Simulation summary

Calculations on N5 Sc6 (C2/m, #12) with DFT (r2SCAN) yield a Sc 3d contribution to N(EF) in states per eV per Sc atom of 0.33 and a N 2p contribution to N(EF) in states per eV per N atom of 0.026.

Calculations on Ag4 Al7 Ca3 (C2/m, #12) with DFT (r2SCAN) yield a Ca 3d contribution to N(EF) in states per eV per Ca atom of 0.42, an Ag 4d contribution to N(EF) in states per eV per Ag atom of 0.050 and an Al 3p contribution to N(EF) in states per eV per Al atom of 0.37.

Calculations on Cu2 In2 Ni1 Pd1 Ti2 (P-4m2, #115) with DFT (r2SCAN) yield a Ti 3d contribution to N(EF) in states per eV per Ti atom of 1.07, a Ni 3d contribution to N(EF) in states per eV per Ni atom of 0.40, a Pd 4d contribution to N(EF) in states per eV per Pd atom of 0.15, a Cu 3d contribution to N(EF) in states per eV per Cu atom of 0.14, an In 5s contribution to N(EF) in states per eV per In atom of 0.012 and an In 5p contribution to N(EF) in states per eV per In atom of 0.21.

Calculations on Ga9 La11 Pt4 (Cmmm, #65) with DFT (r2SCAN) yield a La 5d contribution to N(EF) in states per eV per La atom of 0.61, a La 4f contribution to N(EF) in states per eV per La atom of 0.093, a Pt 5d contribution to N(EF) in states per eV per Pt atom of 0.14, a Ga 4s contribution to N(EF) in states per eV per Ga atom of 0.027 and a Ga 4p contribution to N(EF) in states per eV per Ga atom of 0.37.